Simulation summary

With HSEsol, we obtain for cubic MgNbZnNi (F-43m) a N(E) within ~0.2 eV of EF of 0.495 states/eV per atom and a Fermi-surface average of vF of 4.262 10⁵ m/s.
Calculations on hexagonal Zr3RhZn3Ge2 (P-62m) with hybrid DFT (HSE06) yield a N(E) within ~0.2 eV of EF of 0.221 states/eV per atom.